Calculated properties

Q: What does r²SCAN+rVV10 give for As4Hf2Ni2Pd2Zr [Fmm2, #42]?
A: The unit cell volume (44 atoms) is 813.0 Å³.

Q: What does r²SCAN+rVV10 give for CsNaPtTe3 [P21/m]?
A: The conventional cell volume (12 atoms) is 448.9 Å³.

Task: estimate the PBE result for ordered Sc0.5Al0.25In0.25N [Pmm2, #25].
Answer: volume of the conventional unit cell 90.03 Å³, number of atoms in the cell 8 and volume per atom 11.25 Å³

Q: What does PBEsol give for HfO8Ti2V [P422, #89]?
A: The unit cell volume is 116.1 Å³ and the number of atoms in the cell is 12.

Task: estimate the r2SCAN result for F3In2 [P21/c, #14].
Answer: volume of the unit cell (20 atoms) 383.4 Å³

Task: estimate the PBEsol result for Mg3Rh2Cu [P4/mmm].
Answer: volume of the unit cell 88.56 Å³, number of atoms in the cell 6 and volume per atom 14.76 Å³

Q: What does vdW-DF2 give for Hg5Se4Te [Immm, #71]?
A: The volume of the conventional unit cell is 551.2 Å³ and the number of formula units Z is 2.

Task: estimate the r2SCAN result for F6NaRb2Zn [Fm-3m, #225].
Answer: volume of the conventional unit cell (Z = 4) 595.4 Å³ and volume per atom 14.89 Å³

Q: What does r²SCAN+U+rVV10 give for Cl6K2LiMo [R3, #146]?
A: The cell volume (hexagonal axes) is 2240 Å³, the number of formula units Z is 9 and the volume per atom is 24.89 Å³.

Task: estimate the PET-OMAD-S (machine-learned potential) result for HgNa4P2 [R-3m, #166].
Answer: unit cell volume (hexagonal axes) 544.1 Å³, number of atoms in the cell 21 and volume per atom 25.91 Å³

Task: estimate the PET-OMat-S (machine-learned potential) result for AgBiSe2 [P4/mmm].
Answer: unit cell volume 101.9 Å³ and number of formula units Z 1

Task: estimate the PBE0 result for InMg8O32Sc15 [R-3m, #166].
Answer: cell volume (hexagonal axes) 2011 Å³ and number of formula units Z 3

Task: estimate the PET-OMat-S (machine-learned potential) result for AsNi5Ti [P4/mmm, #123].
Answer: cell volume 87.29 Å³ and number of formula units Z 1

Q: What does r2SCAN give for PdH [P63/mmc]?
A: The unit-cell volume is 34.64 Å³ and the number of atoms in the cell is 4.

Task: estimate the HSE06 result for Li2MgSnTe4 [I-4, #82].
Answer: unit cell volume 525.7 Å³ and number of formula units Z 2

Q: What does PBEsol give for zinc-blende CdS [F-43m]?
A: The unit cell volume (Z = 4) is 197.7 Å³.

Task: estimate the r²SCANh result for AgWO3 [Pm-3m].
Answer: unit cell volume (Z = 1) 58.65 Å³

Q: What does r2SCAN give for In2MgN2 [P63/mmc, #194]?
A: The unit cell volume is 145.4 Å³, the number of formula units Z is 2 and the volume per atom is 14.54 Å³.

Q: What does AM05 give for AlNb6W [Cmmm, #65]?
A: The conventional cell volume is 270.8 Å³ and the number of formula units Z is 2.

Q: What does PET-OMat-S (machine-learned potential) give for TiVSi4 [Amm2]?
A: The cell volume V (12 atoms) is 164.8 Å³.

Q: What does PBEsol give for ordered Mg0.5Cd0.25Zn0.25Se [P3m1, #156]?
A: The unit cell volume (8 atoms) is 205.5 Å³.

Task: estimate the LDA result for Zr4GaN3 [Pm-3m].
Answer: cell volume 107.4 Å³ and number of formula units Z 1

Q: What does PBEsol give for Ge2NiPt [P21/m, #11]?
A: The volume of the conventional unit cell is 117.5 Å³ and the number of formula units Z is 2.

Task: estimate the PBE result for yttrium tritelluride (YTe3) [P21/m, #11].
Answer: cell volume 279.3 Å³ and number of atoms in the cell 8